First-principles data

According to optB88-vdW, cubic lanthanum cobalt antimonide La₃CoSb in Pm3̄m has a V/N of 29 Å3/atom.